Computed values

Pt2TiSiS6 [Cmc21] | r2SCAN+rVV10 | magnetic moment: 0.00 μB/formula unit